First-principles data

Q: What does LDA give for monoclinic Al₃Hg₃Sb₃SO₂ (Cm) (remark: doubtful: it includes the strain energy of another functional's geometry)?
A: The formation enthalpy is -0.5 eV/atom.

Task: estimate the r²SCAN result for monoclinic AlZn₂Ca₂ (C2/m).
Answer: average net Bader charge per Ca atom 1.32 e, average net Bader charge per Zn atom -1.34 e and average net Bader charge per Al atom 0.04 e

Task: estimate the SevenNet-0 (machine-learned potential) result for hexagonal Pt₆SrB₂ (P6/mmm).
Answer: average volume per atom 17 Å³ per atom

Task: estimate the r²SCAN result for rhombohedral Ir₂RhNiLa₆ (R3).
Answer: nearest-neighbour La–Ni distance 2.84 Å, nearest-neighbour La–Rh distance 2.88 Å and nearest-neighbour La–Ir distance 2.89 Å

Task: estimate the HSE result for tetragonal Bi₄Pt₄Zr₂Hf (I4̄2m).
Answer: theoretical electronic band gap 0.6 eV

Q: What does r²SCAN give for tetragonal GaZn₂Rh₅Y₂ (P4/mbm)?
A: The average volume per atom is 16 Å³ per atom.

Q: What does r²SCAN+rVV10 give for orthorhombic AlKCs₂Sb₂ (Ibam)?
A: The ΔE_hull is 0.0 meV/atom, the cohesive energy is 2.59 eV/atom, the D_calc is 3.98 g/cm3 and the heat of formation with spin-orbit effects included is -0.618 eV/atom.

Q: What does r²SCAN+rVV10 give for orthorhombic Ba₄SbOTe (Cmcm)?
A: The nearest-neighbour Ba–O distance is 2.61 Å, the nearest-neighbour Ba–Sb distance is 3.40 Å and the nearest-neighbour Ba–Te distance is 3.66 Å.

Q: What does HSE give for HfTe3O8 (Ia-3)?
A: The theoretical minimum direct energy gap is 5.31 eV, the D_calc is 6.11 g/cm3 and the energy relative to competing phases is -22 meV/atom.

Task: estimate the WC result for tetragonal Ti₄Sr₃BaO₁₂ (P4/mmm) (remark: doubtful: it includes the strain energy of another functional's geometry).
Answer: formation enthalpy -3.2 eV/atom

Q: What does GGA-PBEsol give for tetragonal ordered Ga₀.₅Al₀.₅Se (I4/mcm) (+1% biaxial strain in the (001) plane)?
A: The energy difference ΔE with respect to the unstrained lattice is 0.803 meV/atom and the ⟨σ_∥⟩ (tension positive) is 0.655 GPa.

Q: What does r²SCAN with HSE06 band edges give for an Oᵢ center in R-niobium(V) oxide (remark: further charges may be stable)?
A: The (0/2-) transition level above the valence band is 1.84 eV and the (0/2-) transition level below the conduction band is 1.88 eV.

Q: What does r²SCAN with HSE06 band edges give for a Ni_Mg center in orthorhombic ZnMg₂Se₂S (Cmc2₁)?
A: The free-to-bound emission linewidth at room temperature (hole capture in charge state -1) is 0.29 eV.

Q: What does HSE give for a Si_Ga center in tetragonal ordered GaSb₀.₅P₀.₅ (I4̄2d)?
A: The (+/0) donor level above the valence band is 1.58 eV and the (+/0) donor level below the conduction band is 0.01 eV.

Q: What does r²SCAN give for La2YMgCo (P4/mmm)?
A: The perceptual lightness L* is 78, the CIE 1976 a* coordinate is 2, the CIELAB b* is 4 and the colour coordinate C* (CIELAB) is 4.

Q: What does r²SCAN give for rhombohedral Ti₄AlS₈ (R3̄m)?
A: The density of states at the Fermi energy is 0.31 per eV per atom.